Ca2ZnN2 (I4/mmm)
functional: GGA-PBEsol
unit cell volume: 157.1 Å³
number of formula units Z: 2
volume per atom: 15.71 Å³

monoclinic CuH₂S₄ (C2/m)
functional: r2SCAN+rVV10
unit cell volume: 229.9 Å³
number of atoms in the cell: 14

Ge2N2O (Cmc21)
functional: r²SCAN
unit cell volume (Z = 4): 276.0 Å³
volume per atom: 13.80 Å³

rhombohedral CuBiSe₂ (R3m)
functional: LDA
unit cell volume (hexagonal axes): 304.9 Å³
number of atoms in the cell: 12
volume per atom: 25.41 Å³

orthorhombic Ca₂MgBiAs (Cmc2₁)
functional: PET-OMAD-S (machine-learned potential)
unit cell volume: 541.1 Å³
number of formula units Z: 4

cubic ScIr₃B (Pm3̄m)
functional: r²SCAN
unit cell volume (Z = 1): 69.80 Å³
volume per atom: 13.96 Å³

Sr2IrH5 (I4mm)
functional: MS1
unit cell volume: 225.1 Å³
number of formula units Z: 2
volume per atom: 14.07 Å³

CsKSn2P2 (P63/mmc)
functional: rev-vdW-DF2
unit cell volume (12 atoms): 373.7 Å³

hexagonal KZnSb (P6₃mc)
functional: PET-OMAD-S (machine-learned potential)
unit cell volume (Z = 2): 205.2 Å³

orthorhombic Cd₈SeTe₇ (Pmm2)
functional: r²SCAN
unit cell volume: 550.5 Å³
number of formula units Z: 1

Sr2Pb (Pnma)
functional: PET-OMat-S (machine-learned potential)
unit cell volume: 478.9 Å³
number of formula units Z: 4

rhombohedral CdIn₂SiO₆ (R3)
functional: PET-OMAD-S (machine-learned potential)
unit cell volume (hexagonal axes, 60 atoms): 670.4 Å³

tetragonal Mn₂NiAg (P4/mmm)
functional: MACE-MPA-0 (machine-learned potential)
unit cell volume (4 atoms): 58.30 Å³
volume per atom: 14.57 Å³

orthorhombic ordered ZnGa₁.₇₅Al₀.₂₅ (Amm2)
functional: GGA-PBEsol
unit cell volume: 428.1 Å³
number of atoms in the cell: 24

InB3N4 (P-4m2)
functional: HSE06
unit cell volume (8 atoms): 61.46 Å³

monoclinic HfZrNbN₃ (P2₁/m)
functional: PET-OMat-S (machine-learned potential)
unit cell volume (Z = 2): 139.5 Å³

L12 PdCu3 (Pm-3m)
functional: GGA-PBE
unit cell volume (4 atoms): 51.32 Å³

monoclinic Rb₂GdScO₄ (P2/c)
functional: HSE06
unit cell volume: 258.7 Å³
number of formula units Z: 2

LiBC4N4 (P-43m)
functional: r²SCAN
unit cell volume (10 atoms): 172.9 Å³

orthorhombic Cu₃In (Pmmn)
functional: r²SCAN
unit cell volume (Z = 2): 110.6 Å³
volume per atom: 13.83 Å³

Mg3Au2Zn (P4/mmm)
functional: r²SCAN
unit cell volume: 104.7 Å³
number of formula units Z: 1

cubic Li₂PtSn (F4̄3m)
functional: r²SCAN
unit cell volume (16 atoms): 250.7 Å³

orthorhombic Pb₂Si (Imm2)
functional: LDA
unit cell volume: 392.0 Å³
number of formula units Z: 4
volume per atom: 32.67 Å³

monoclinic MnB₄ (P2₁/c)
functional: PBE0
unit cell volume (Z = 4): 141.8 Å³